Calculated properties

| Formula | Space group | Functional | Constant-volume specific heat capacity at 298 K [kJ/(kg K)] |
|---|---|---|---|
| orthorhombic Gd3NbO7 (gadolinium niobium oxide) | C2221 | r2SCAN meta-GGA | 0.326 |
| MgMoTeO6 | P21212 | r²SCAN+rVV10 | 0.487 |
| orthorhombic Na2UO5B | Cmcm | r²SCAN+U | 0.447 |
| monoclinic MgNaBO3 | C2/c | r2SCAN meta-GGA | 0.957 |